At the r2SCAN+U level, the sodium indium tungsten fluoride NaIn2WF8 (C2/m) shows an energy above hull (E_hull) of 181 meV per atom and a volumetric mass density of 5.17 g cm⁻³.

According to r²SCAN, the francium fluoride FrF5 (C2/c) has an energy above hull (E_hull) of 44 meV per atom, a volumetric mass density of 4.77 g cm⁻³ and a DFT+SOC formation energy of -0.989 eV per atom.

According to r2SCAN+rVV10, the cesium rubidium iron selenide CsRbFe2Se4 (C2) has an energy above hull (E_hull) of 4 meV per atom, a cohesive energy per atom of 3.73 eV per atom and a volumetric mass density of 4.40 g cm⁻³.

At the r²SCAN level, tolovkite (IrSbS) (P213) shows an energy above hull (E_hull) of 0.0 meV per atom, a cohesive energy per atom of 4.80 eV per atom, a volumetric mass density of 10.26 g cm⁻³ and a DFT+SOC formation energy of -0.575 eV per atom. In the lab, it shows a density of 10.5 g/cm³ (tolovkite).